Simulation summary

[r²SCAN+rVV10 with HSE06 band edges] chalcopyrite InAlAs2 (I-42d), interstitial As, in the growth that favours it most (remark: further charges may be stable): formation energy with Fermi level at valence band top (charge +3) = 2.32 eV, formation energy with Fermi level at valence band top (charge +2) = 2.50 eV, formation energy with Fermi level at valence band top (charge +1) = 2.42 eV, formation energy with Fermi level at valence band top (charge 0) = 3.16 eV, formation energy with Fermi level at valence band top (charge -1) = 4.21 eV
[r²SCAN+rVV10] melt-quenched amorphous lanthanum aluminum hafnium zirconium oxynitride (La0.43Al0.22Hf0.18Zr0.17O0.735N0.626) (remark: a learned potential made the glass): harmonic heat capacity (100 K) = 0.155 J/(g K), harmonic heat capacity (150 K) = 0.223 J/(g K), harmonic heat capacity (200 K) = 0.275 J/(g K), harmonic heat capacity (250 K) = 0.313 J/(g K), harmonic heat capacity (300 K) = 0.341 J/(g K), harmonic heat capacity (400 K) = 0.377 J/(g K)
[r²SCAN with HSE06 band edges] Ag1 Al1 Cd2 O4 (No. 121), substitutional Sr impurity at the Ag site: transition level above valence band (+1/0) = 1.34 eV, transition level below conduction band (+1/0) = 0.02 eV
[r²SCAN] Zr3Zn3Al2 (Cmcm): plasma frequency = 2.35 eV, rms Fermi velocity = 2.50 ×10⁵ m/s, resistivity times mean free path = 24.9 ×10⁻¹⁶ Ω m², lowest plasma frequency = 2.00 eV, highest plasma frequency = 2.53 eV, resistivity times mean free path along best axis = 20.4 ×10⁻¹⁶ Ω m²
[r²SCAN+rVV10] CaF2(111) [Fm-3m]/K2PtS2(011) [Immm] interface: work of separation = 0.433 J/m², shortest distance across = 2.54 Å, interface dipole = 0.613 eV
[HSE] Au1 K1 Se1 (No. 63), antisite Au on the K sublattice: transition level above valence band (0/-2) = 2.40 eV, transition level below conduction band (0/-2) = 0.34 eV
[r²SCAN+rVV10] Ba2 P1 Pd1 (No. 11): interband ε2 (3 eV) = 9.2, interband ε2 (5 eV) = 6.1
[r²SCAN] SiO2 (I-42d): highest polar longitudinal frequency = 1236 cm-1